Computed values

Within DFT (r2SCAN), Co5Fe (No. 65) is found to have a magnetisation of 2.17 T and a spin polarisation at Fermi level of -65 %.

MnKRb2H6 (No. 225) was studied in DFT (r2SCAN), where its magnetisation equals 0.15 T.

Within DFT (r2SCAN), PdAg3Cl6F2 (No. 12) is found to have a magnetisation of 0.043 T and a spin polarisation at Fermi level of -35 %.

CrCo2Pd6 (Fmmm) was studied in DFT (r2SCAN), where its magnetisation equals 0.17 T and its spin polarisation at Fermi level equals -53 %.

Within r2SCAN+U, Mn2Ac2RaO7 (No. 139) is found to have a magnetisation of 0.54 T and a spin polarisation at Fermi level of 100 %.

TlMgRu2O8 (C2/m) was studied in DFT (r2SCAN), where its magnetisation equals 0.18 T and its spin polarisation at Fermi level equals 100 %.

Within DFT (r2SCAN), Mn3Si (No. 139) is found to have a magnetisation of 0.26 T and a spin polarisation at Fermi level of -77 %.

Au2VBr6 (C2/c) was studied in r2SCAN+U+rVV10, where its magnetisation equals 0.048 T and its spin polarisation at Fermi level equals 59 %.

Within DFT (r2SCAN), IrFe3Ti2 (No. 194) is found to have a magnetisation of 0.75 T and a spin polarisation at Fermi level of -35 %.

Al6Fe6Ca (No. 71) was studied in DFT (r2SCAN), where its magnetisation equals 0.75 T and its spin polarisation at Fermi level equals -8 %.

Within r2SCAN+rVV10, UTl2KTe4 (No. 10) is found to have a magnetisation of 0.076 T and a spin polarisation at Fermi level of -8 %.

C7H5FeNO5 (No. 14) was studied in r2SCAN+rVV10, where its magnetisation equals 0.26 T.